We ran LDA on HfCu$_5$Al in P4/mmm and found that its unit-cell volume is 96.14 Å³ and its number of formula units Z is 1.

We ran r2SCAN on HfRuCoAl in F$\bar{4}$3m and found that its cell volume (Z = 4) is 227.5 Å³.

We ran PBEsol on rock-salt GeS and found that its unit-cell volume (Z = 4) is 151.5 Å³.

When ScMg$_2$Al in P4/mmm is calculated with r2SCAN, the unit cell volume (4 atoms) is 82.16 Å³.

When Ac6OsO12 in R-3 is calculated with r2SCAN, the volume of the unit cell (hexagonal axes, Z = 3) is 1004 Å³.

When θ-TaN in P-6m2 is calculated with r2SCAN+rVV10, the cell volume V (Z = 1) is 21.55 Å³ and the volume per atom is 10.77 Å³.

When Nb$_2$W$_2$CN in I$\bar{4}$m2 is calculated with r2SCAN, the cell volume V (12 atoms) is 153.2 Å³.

We ran r2SCAN+rVV10 on PtBiSb in Pca2$_1$ and found that its unit cell volume (Z = 4) is 288.7 Å³.

We ran PBEsol on Lu in P63/mmc and found that its unit cell volume (2 atoms) is 55.05 Å³.

We ran r2SCAN on SmRh2B2C in I4/mmm and found that its cell volume V is 149.6 Å³ and its number of formula units Z is 2.

When RhIn2 in Cmc21 is calculated with PBEsol, the unit cell volume is 260.7 Å³, the number of atoms in the cell is 12 and the volume per atom is 21.73 Å³.

We ran PBE on Si7Ge in R3 and found that its unit cell volume (hexagonal axes) is 448.2 Å³ and its number of atoms in the cell is 24.

We ran HSE06 on scheelite ZrGeO$_4$ and found that its cell volume (Z = 4) is 249.4 Å³.

We ran PBE on NbTi$_3$Si$_4$ in Pmmm and found that its unit-cell volume is 119.9 Å³ and its number of formula units Z is 1.

We ran r2SCAN on Ti$_4$PdAg$_3$ in P4/mmm and found that its cell volume (8 atoms) is 131.1 Å³.

When Ca$_3$AsI$_3$ in I4$_1$32 is calculated with r2SCAN+rVV10, the cell volume V (56 atoms) is 1892 Å³.